{"formula": "Nb2RhZn", "sg": "Pmmm", "xc": "r2SCAN meta-GGA", "nearest neighbours (Nb–Nb) [Å]": 2.69, "nearest neighbours (Rh–Zn) [Å]": 2.74}